First-principles data

| Crystal | Space group | Theory | Remark | Result |
|---|---|---|---|---|
| AlNdSrO₄ | I4mm | r²SCAN | - | unit cell volume 172.9 Å³; number of atoms in the cell 14 |
| YSi₂ (yttrium disilicide) | P6/mmm | r2SCAN+D3 | - | conventional cell volume 56.25 Å³; number of formula units Z 1 |
| PdCo | Cmmm | SevenNet-l3i5 (machine-learned potential) | - | cell volume 213.6 Å³; number of formula units Z 8; volume per atom 13.35 Å³ |
| GaAlNa₂Se₄ | I4̄ | PET-OMAD-S (machine-learned potential) | - | unit cell volume 414.9 Å³; number of formula units Z 2 |
| C₁₂H₁₆CdN₂Se₈ | C2/m | r2SCAN+D3(BJ)-ATM | - | unit-cell volume (Z = 2) 1178 Å³ |
| AlRbSi | P6₃/mmc | GGA-PBEsol | - | volume of the conventional unit cell 178.3 Å³; number of formula units Z 2 |
| Ga₂Cu₃Ag₃ | P6̄m2 | GGA-PBEsol | - | cell volume (8 atoms) 115.1 Å³; volume per atom 14.39 Å³ |
| LiICl₂ | R3̄m | GGA-PBEsol | doubtful: it relaxed to a cell whose proportions differ from the given one's by over 8% | unit cell volume (hexagonal axes) 399.1 Å³; number of formula units Z 3 |
| GaP (gallium(III) phosphide) | R3̄m | DFT-LDA | - | cell volume (hexagonal axes) 237.1 Å³; number of atoms in the cell 12 |
| Li3N | P6/mmm | DFT-LDA | - | unit cell volume (Z = 1) 43.06 Å³ |
| Nb₂ZrO₅ | I4̄m2 | r²SCAN | - | cell volume V (144 atoms) 1873 Å³; volume per atom 13.01 Å³ |
| Cs3TeO4F | P-43m | GGA-PBEsol | - | conventional cell volume 230.6 Å³; number of atoms in the cell 9 |
| SnSi₇C₈ | F4̄3m | GGA-PBE | - | unit cell volume 713.2 Å³; number of formula units Z 4 |
| TaZrHf₂Se₈ | P2/m | PBE+D3(BJ) | - | volume of the unit cell (12 atoms) 279.1 Å³ |
| MoWNb₂ | P4mm | PET-MAD-S 1.6 (machine-learned potential) | - | volume of the conventional unit cell 67.85 Å³; number of formula units Z 1 |
| CaPbC₂O₆ | R3̄ | r2SCAN+rVV10 | - | conventional cell volume (hexagonal axes) 396.6 Å³; number of atoms in the cell 30; volume per atom 13.22 Å³ |
| cubic boron arsenide | - | PBEsol+D3(BJ) | - | unit cell volume (8 atoms) 108.8 Å³ |
| Cs₅GeO₃N₂H₃ | C2/m | r²SCAN | - | conventional cell volume (Z = 4) 1208 Å³; volume per atom 21.57 Å³ |
| SnGaAu₃ | P2₁/m | MACE-MPA-0 (machine-learned potential) | - | unit cell volume (Z = 2) 212.2 Å³ |
| InAgZr | P6̄2m | PET-MAD-S 1.6 (machine-learned potential) | - | unit cell volume (9 atoms) 182.6 Å³ |
| PtS (platinum monosulfide) | P6₃mc | PET-OMat-S (machine-learned potential) | - | unit cell volume 76.65 Å³; number of atoms in the cell 4; volume per atom 19.16 Å³ |
| TiSiO₄ (titanium orthosilicate) | I4₁md | GGA-PBE | - | unit-cell volume (24 atoms) 224.4 Å³ |
| Al2TeS5 | C2/m | r2SCAN+rVV10 | - | cell volume V 688.3 Å³; number of formula units Z 4; volume per atom 21.51 Å³ |
| Ga₂AuY₅ | I4/mcm | r²SCAN | - | cell volume V 825.0 Å³; number of atoms in the cell 32 |
| NpLaBaO₆ | P3̄1c | r²SCAN | - | conventional cell volume 331.4 Å³; number of atoms in the cell 18 |
| SiAs₂ (silicon diarsenide) | Pnnm | r2SCAN+rVV10 | - | unit cell volume 113.2 Å³; number of atoms in the cell 6 |
| Ga₂Sc₃N₅ | R3̄m | PET-OMat-S (machine-learned potential) | - | unit cell volume (hexagonal axes) 325.3 Å³; number of formula units Z 3 |
| AlIr₂La₂ | Immm | r²SCAN | - | conventional cell volume (10 atoms) 223.8 Å³ |
| AlFeKH₆ | P312 | r²SCAN | - | unit cell volume (Z = 1) 93.24 Å³ |
| FeIrSrB₂ | I4̄m2 | GGA-PBEsol | - | conventional cell volume 150.3 Å³; number of formula units Z 2 |
| NbPb₂ScO₆ | P4/mmm | GGA-PBEsol | - | unit-cell volume (Z = 1) 132.3 Å³ |
| ReUO₆ | P4/mmm | r²SCAN | - | unit-cell volume (Z = 1) 125.0 Å³; volume per atom 15.63 Å³ |